{"compound": "tetragonal BeH4O4P2", "space_group": "P41212", "method": "r²SCAN+rVV10", "shear modulus [GPa]": 9.7, "Young's modulus (Y) [GPa]": 25.7, "transverse contraction ratio": 0.32, "volumetric mass density [g/cc]": 1.94, "bulk modulus B [GPa]": 22.4, "A_U": 0.81}